Computed values

3R-AgInO₂, (0001) biaxial strain, ε = -1%
functional: PET-MAD-S 1.6+D3(BJ) (machine-learned potential)
energy relative to the unstrained cell: 1.865 meV/atom
mean in-plane stress, positive in tension: -2.092 GPa